Calculated properties

[r²SCAN] V3Cr [P4/mmm]: cell volume V = 50.84 Å³, number of formula units Z = 1
[PBE] bcc indium metal: unit cell volume = 54.62 Å³, number of atoms in the cell = 2
[HSE06] Cs3WO3F3 [R3]: unit cell volume (hexagonal axes) = 662.2 Å³, number of formula units Z = 3, volume per atom = 22.07 Å³
[r²SCAN] TiAgF6 [P-1]: unit cell volume (Z = 1) = 109.2 Å³, volume per atom = 13.65 Å³
[LDA] CuMg2GeO4 [#8]: unit cell volume (16 atoms) = 160.5 Å³
[vdW-DF2] MgO [P4/mmm]: unit cell volume (Z = 1) = 31.85 Å³, volume per atom = 15.92 Å³
[r²SCAN+rVV10] Sr2CrB2O6 [#12]: unit cell volume = 252.6 Å³, number of formula units Z = 2, volume per atom = 11.48 Å³
[r²SCAN] Mg4SSe3 [#160]: unit cell volume (hexagonal axes) = 608.5 Å³, number of formula units Z = 3
[rMS-RPBEl] PdAu2Mg6 [#164]: unit-cell volume (Z = 1) = 168.0 Å³
[AM05] ordered Cs0.5K0.5GaPb [#99]: unit cell volume (6 atoms) = 211.3 Å³
[PBEsol] MnP-type palladium monogermanide: cell volume = 126.6 Å³, number of formula units Z = 4
[r²SCAN] palladous sulfate [#15]: unit cell volume = 340.8 Å³, number of formula units Z = 4, volume per atom = 14.20 Å³
[SevenNet-l3i5+D3(BJ) (machine-learned potential)] Cd3Mg4S4Se3 [R3m]: unit cell volume (hexagonal axes, 42 atoms) = 1051 Å³
[r²SCAN+rVV10] SbAsP2Se6 [#1]: conventional cell volume (10 atoms) = 268.8 Å³, volume per atom = 26.88 Å³
[r²SCAN+SOC] dititanium monoxide [#136]: unit cell volume (Z = 2) = 73.35 Å³, volume per atom = 12.22 Å³
[r²SCAN+rVV10] AuAgRb4P2 [#12]: unit-cell volume (Z = 2) = 482.7 Å³
[r²SCAN] MgAg2GeS4 [I-4]: unit cell volume = 357.9 Å³, number of formula units Z = 2
[r²SCAN+rVV10] Ga2Ir2Mg [#164]: unit-cell volume (5 atoms) = 80.45 Å³
[PBEsol] ordered Mg0.5Cd0.5Te [#31]: volume of the conventional unit cell (8 atoms) = 270.2 Å³
[r²SCAN] Mo6Se7 [#146]: cell volume V (hexagonal axes, 39 atoms) = 895.8 Å³, volume per atom = 22.97 Å³
[r²SCAN+D4] CdB26N26 [#150]: cell volume (53 atoms) = 691.1 Å³
[r²SCANh] MgGeP2 [I-42d]: unit cell volume = 350.6 Å³, number of atoms in the cell = 16
[PBEsol] Ni4NbTi3 [#107]: volume of the unit cell = 213.2 Å³, number of formula units Z = 2, volume per atom = 13.33 Å³
[r²SCAN] Cu3FeSb2 [#122]: volume of the conventional unit cell = 439.9 Å³, number of formula units Z = 4
[r²SCAN] zirconium monosilicide [#65]: unit cell volume (16 atoms) = 305.1 Å³
[r²SCAN] SrCd [Pm-3m]: cell volume V = 66.00 Å³, number of formula units Z = 1, volume per atom = 33.00 Å³
[r²SCAN] Y2NiZn [P4/mmm]: unit-cell volume (4 atoms) = 83.22 Å³
[r²SCAN] Tl2S2Te [#36]: unit cell volume (20 atoms) = 590.7 Å³, volume per atom = 29.53 Å³
[r²SCAN] Sc2TeS [#160]: cell volume (hexagonal axes) = 254.5 Å³, number of formula units Z = 3
[PBEsol] ordered Ta0.5Nb0.5W3 [#65]: cell volume (16 atoms) = 257.1 Å³
[r²SCAN] MoSrSiO6 [#2]: unit cell volume (72 atoms) = 1117 Å³
[mBEEF] HfTiMoPd [P4mm]: volume of the unit cell = 66.02 Å³, number of atoms in the cell = 4